First-principles data

orthorhombic Cs2NiAs2 (Cmcm) by r2SCAN+rVV10 => electrons per atom (filled shells, As 4p) 4.0, band centre from the valence band top (filled shells, As 4p) -2.79 eV
trigonal Rb2GdInO4 (P-3m1) by r2SCAN => electrons per atom (filled shells, In 5s) 0.6, band centre from the valence band top (filled shells, In 5s) -4.27 eV, electrons per atom (filled shells, In 5p) 0.8, band centre from the valence band top (filled shells, In 5p) -2.45 eV, electrons per atom (filled shells, O 2p) 5.0, band centre from the valence band top (filled shells, O 2p) -1.44 eV
triclinic Ca8Fe5W3O24 (P-1) by r2SCAN+U => electrons per atom (filled shells, Fe 3d) 5.7, band centre from the Fermi level (filled shells, Fe 3d) -6.67 eV, electrons per atom (filled shells, W 5d) 3.0, band centre from the Fermi level (filled shells, W 5d) -6.67 eV, electrons per atom (filled shells, O 2p) 5.1, band centre from the Fermi level (filled shells, O 2p) -4.47 eV
monoclinic Ba6RhAu2O (P2_1/c) by r2SCAN => electrons per atom (filled shells, O 2p) 5.3, band centre from the Fermi level (filled shells, O 2p) -3.43 eV
tetragonal LaPdAlGe2 (I-4m2) by r2SCAN => electrons per atom (filled shells, La 5d) 2.2, band centre from the Fermi level (filled shells, La 5d) -2.89 eV, electrons per atom (filled shells, La 4f) 0.2, band centre from the Fermi level (filled shells, La 4f) -2.02 eV, electrons per atom (filled shells, Pd 4d) 9.3, band centre from the Fermi level (filled shells, Pd 4d) -3.83 eV
orthorhombic LaMnZr2N4 (Cmcm) by r2SCAN => electrons per atom (filled shells, Zr 4d) 2.3, band centre from the Fermi level (filled shells, Zr 4d) -4.10 eV, electrons per atom (filled shells, N 2p) 4.1, band centre from the Fermi level (filled shells, N 2p) -4.49 eV
orthorhombic Ba2SnS3F2 (Pnma) by r2SCAN => electrons per atom (filled shells, Ba 5p) 6.0, band centre from the valence band top (filled shells, Ba 5p) -10.99 eV, electrons per atom (filled shells, Sn 5s) 1.2, band centre from the valence band top (filled shells, Sn 5s) -7.75 eV, electrons per atom (filled shells, Sn 5p) 1.8, band centre from the valence band top (filled shells, Sn 5p) -4.51 eV
monoclinic NaGeTeO5 (C2/c) by r2SCAN => electrons per atom (filled shells, Te 5p) 1.4, band centre from the Fermi level (filled shells, Te 5p) -7.65 eV, electrons per atom (filled shells, O 2p) 4.9, band centre from the Fermi level (filled shells, O 2p) -4.60 eV